DFT results

| formula | space group | case | method | remark | result |
|---|---|---|---|---|---|
| amorphous Ta63Hf37 oxide | - | - | r2SCAN+rVV10 | a learned potential made the glass | density ρ 8.126 g/cm^3; E 103.938 GPa; ⟨CN_cation⟩ 5.893; avg. bond length 2.019 angstrom; formation energy E<sub>f</sub> -3.250 eV/atom |
| ZrNi<sub>5</sub>B<sub>2</sub> | Immm, #71 | - | DFT (r2SCAN) | - | ρλ product along the least favorable axis 22.1 ×10⁻¹⁶ Ω m² |
| Cu2GeTeS2 | Imm2 | Mo on Cu's site | the study of a defect (r2SCAN, along one configuration coordinate) | - | FWHM of the defect emission band at room temperature 0.19 eV; defect Huang-Rhys factor S 6.4 |
| LaAg<sub>2</sub>Zn | R-3m, #166 | - | LAK | - | density of states within about 0.2 eV of the Fermi energy 0.733 states/eV per atom; ⟨v<sub>F</sub>⟩ 4.584 10⁵ m/s |
| alpha-Al<sub>2</sub>O<sub>3</sub> | - | Mg interstitial (Mg<sub>i</sub>) | r2SCAN with HSE06 band edges | further charges may be stable | unpaired electron number in the q = +2 state 0.00; unpaired electron number in the q = +1 state 1 |
| BaAg<sub>2</sub>Ga<sub>6</sub> | Immm, #71 | - | DFT (r2SCAN) | - | reflectivity at 450 nm 60 %; reflectivity at 550 nm 61 %; reflectivity at 633 nm 60 %; reflectivity at 650 nm 60 % |
| Y<sub>2</sub>Zn<sub>2</sub>Se | R-3m, #166 | - | DFT (r2SCAN) | - | bare intraband plasma frequency ħω_p 3.98 eV; minimum principal-axis bare plasma energy ħω_p,min 3.39 eV; lowest volume plasmon energy E<sub>p</sub> 14.45 eV; Q<sub>LSP</sub> (−ε′/ε″) at 633 nm 0.30; solar energy absorption of an opaque layer 48 %; T<sub>vis</sub> of a 10 nm film 50 % |
| perovskite MnTiO<sub>3</sub> | - | - | r2SCAN+U | - | elastic tensor component C<sub>44</sub> 93.8 GPa; elastic tensor component C<sub>55</sub> 110 GPa; elastic tensor component C<sub>66</sub> 98.2 GPa |
| YAlO<sub>3</sub> | P6<sub>3</sub>cm, #185 | - | DFT (r2SCAN) | - | shear elastic modulus 93 GPa; E 238 GPa |
| Sr<sub>3</sub>Al<sub>2</sub>As<sub>4</sub> (110) surface | C2/c, #15 | outermost layer AlAs, subsurface Sr, from the bulk band edges | r2SCAN+rVV10 | - | surface electron affinity (EA) 2.31 eV |
| ZrFe<sub>4</sub>Ge<sub>6</sub> | I-42m, #121 | - | DFT (r2SCAN) | The state that began with all its spins parallel has lost its moments, and lies 16 meV per spin above this order in r2SCAN, which is far less than parallel spins do in the model. So its spins don't follow the model, and none of these values can be relied on | antiferromagnetic-to-paramagnetic transition temperature 142 K; mean-field transition temperature T<sub>MF</sub> 270 K; paramagnetic Curie temperature θ<sub>p</sub> -1020 K; spin-wave bandwidth 180 meV; maximum spin-wave velocity 95 km s⁻¹ |
| HfCu2Ga3 | Cmmm | - | DFT (r2SCAN) | - | σ<sub>abs</sub>/V for a small spherical nanoparticle in water at λ = 400–700 nm 13 μm²/μm³; σ<sub>abs</sub>/V for a small spherical nanoparticle in water at λ = 700–1350 nm 5.9 μm²/μm³ |
| Ga4As3N | P-43m | at 600 K | DFT (r2SCAN) | - | cutoff frequency for 50% of the phonon heat transport 55 cm⁻¹; cutoff frequency for 90% of the phonon heat transport 116 cm⁻¹ |
| YSi | Pnma, #62 | - | DFT (r2SCAN) | - | CIE 1976 lightness 71; CIELAB a* 0.00; CIE 1976 b* coordinate -3; CIE 1976 a,b chroma 3 |
| 1L-PtTe<sub>2</sub> on an Ag(100) electrode | - | - | r2SCAN+rVV10 | - | unrelaxed work of separation W<sub>sep</sub> 0.953 J/m2; interfacial separation d<sub>int</sub> 2.622 angstrom; work function Φ of the contact 4.360 eV |
| Ba<sub>3</sub>Nb<sub>2</sub>O<sub>8</sub>(01-12) covered by Cu(100), coincidence cell 3 | - | - | r2SCAN+rVV10 with HSE06 band edges | this method failed a lab check: a barrier's change between two metals on one substrate | n-type barrier height 2.02 eV; p-type barrier height 4.17 eV |
| Mg<sub>2</sub>InSbN<sub>4</sub> | Pmn2<sub>1</sub>, #31 | - | DFT (r2SCAN) | - | powder SHG coefficient 2.56 pm/V; maximum SHG coefficient d for parallel pump and harmonic polarizations 3.62 pm/V; Miller's rule coefficient Δ 0.029 pm/V |
| Na<sub>4</sub>TlIn<sub>3</sub>O<sub>8</sub> | R-3m, #166 | at 600 kelvin | DFT (r2SCAN) | - | phononic part of the thermal conductivity 2.9 W/(m K); κ<sub>L</sub> (isotopically pure) 2.9 W/(m K); κ<sub>L</sub> at 100 nm grain size 2.4 W/(m K); lattice component of thermal diffusivity 0.94 mm²/s; constant-volume volumetric heat capacity ρc_v 3.13 MJ/(m³ K); heat-capacity-weighted anharmonic linewidth (% of frequency) 6.6 |
| BaPuTiO<sub>6</sub> | P-31c, #163 | - | r2SCAN+U | - | Ti 3d orbital occupancy per atom 1.9; occupied Ti 3d band center relative to the valence band maximum -3.51 eV; O 2p orbital occupancy per atom 4.7; occupied O 2p band center relative to the valence band maximum -2.78 eV |
| V<sub>3</sub>As<sub>2</sub> | P4/m, #83 | - | DFT (r2SCAN) | - | net magnetization 0.20 μ_B/atom |
| HoAsS | Pnma, #62 | at 300 kelvin | DFT (r2SCAN) | - | cutoff frequency for 50% of the phonon heat transport 86 cm⁻¹; cutoff frequency for 90% of the phonon heat transport 158 cm⁻¹ |
| TlCu<sub>4</sub>Mg<sub>8</sub>Al<sub>3</sub>Se<sub>16</sub> | P-4m2, #115 | - | r2SCANh | - | formation energy from the elements -1.08 eV/atom |
| Li3CeSe3 | R-3 | - | r2SCAN shifted to the HSE06 gap | - | ordinary refractive index at 589 nm 2.04; refractive index n<sub>c</sub> at 589 nm 2.06 |
| K<sub>5</sub>NpO<sub>5</sub> | C2, #5 | - | DFT (r2SCAN) | - | energy offset ΔE to the next same-spin valence band 0.88 eV |